First-principles data

Calculations on MnFeNi6 (P4/mmm) with MEAM (force field) yield a conventional cell volume of 90.12 Å³, a number of atoms in the cell of 8 and a volume per atom of 11.26 Å³. With HSE06, we obtain for hexagonal LuCuSi (P63/mmc, No. 194) a conventional cell volume of 106.4 Å³, a number of atoms in the cell of 6 and a volume per atom of 17.73 Å³. With BEEF-vdW, we obtain for orthorhombic Au6LiAg (Cmmm, No. 65) a conventional cell volume (Z = 2) of 289.7 Å³. Calculations on tetragonal Hf3GaGe4Te (I-4m2, No. 119) with r2SCAN+rVV10 yield a conventional cell volume (Z = 4) of 677.2 Å³. With PBE, we obtain for tetragonal Ta2CoB2 (P4/mbm, No. 127) a conventional cell volume (Z = 2) of 112.5 Å³. Calculations on HoCuS2 (Pnma) with r2SCAN+rVV10 yield a conventional cell volume (Z = 4) of 321.4 Å³ and a volume per atom of 20.09 Å³. Calculations on monoclinic Al2B4P3N3 (C2, No. 5) with PBEsol yield a conventional cell volume of 249.4 Å³, a number of atoms in the cell of 24 and a volume per atom of 10.39 Å³. With MACE-MPA-0 (machine-learned potential), we obtain for monoclinic Cu2HfSSe2 (C2/m, No. 12) a conventional cell volume of 499.8 Å³ and a number of formula units Z of 4. Calculations on tetragonal TaVPt2 (P4/mmm, No. 123) with r2SCAN+SOC yield a conventional cell volume of 60.13 Å³ and a number of atoms in the cell of 4. Calculations on rhombohedral InGa2BAs4 (R3m, No. 160) with GFN1-xTB (tight binding) yield a conventional cell volume (hexagonal axes) of 519.2 Å³ and a number of formula units Z of 3. With r2SCAN, we obtain for tetragonal BaSr15 (P4/mmm, No. 123) a conventional cell volume of 926.4 Å³, a number of formula units Z of 1 and a volume per atom of 57.90 Å³. With HSE06, we obtain for antiferroelectric KCN a conventional cell volume (6 atoms) of 138.8 Å³. With r2SCAN+rVV10, we obtain for monoclinic FeCoNi3 (Cm, No. 8) a conventional cell volume of 106.9 Å³ and a number of atoms in the cell of 10. With r2SCAN, we obtain for delta-YH2 (Fm-3m, No. 225) a conventional cell volume (12 atoms) of 140.7 Å³ and a volume per atom of 11.72 Å³. Calculations on Ba2PdCuP2 (P-6m2) with r2SCAN yield a conventional cell volume (Z = 1) of 143.4 Å³ and a volume per atom of 23.90 Å³. With r2SCAN, we obtain for Cu3VO4 (I-42m) a conventional cell volume of 183.5 Å³, a number of atoms in the cell of 16 and a volume per atom of 11.47 Å³. Calculations on wurtzite GaAs (P63mc, No. 186) with PET-MAD-S 1.6 (machine-learned potential) yield a conventional cell volume (Z = 2) of 91.35 Å³. Calculations on orthorhombic PtRh2Ni3Al6 (Pmm2, No. 25) with SevenNet-0 (machine-learned potential) (remark: doubtful: it relaxed to a cell whose proportions differ from the given one's by over 8%) yield a conventional cell volume of 157.3 Å³ and a number of atoms in the cell of 12. Calculations on rhombohedral AgInSe2 (R-3m, No. 166) with HSE06 yield a conventional cell volume (hexagonal axes) of 272.0 Å³ and a number of formula units Z of 3. Calculations on NaOH (R3m) with PET-OMat-S (machine-learned potential) yield a conventional cell volume (hexagonal axes) of 94.91 Å³ and a number of atoms in the cell of 9. With r2SCAN+rVV10, we obtain for Fr2Te (Fm-3m) a conventional cell volume of 729.0 Å³ and a number of formula units Z of 4. With EAM (force field), we obtain for tetragonal TiNi2Cu (P4/mmm, No. 123) (remark: doubtful: it relaxed to a cell whose proportions differ from the given one's by over 8%) a conventional cell volume (Z = 1) of 51.91 Å³. With PET-OMAD-S (machine-learned potential), we obtain for In2GaAlSb4 (Cm) a conventional cell volume of 506.6 Å³ and a number of formula units Z of 2. With r2SCAN+D3(BJ), we obtain for 4H-SnS2 (P63mc, No. 186) a conventional cell volume of 137.9 Å³ and a number of atoms in the cell of 6.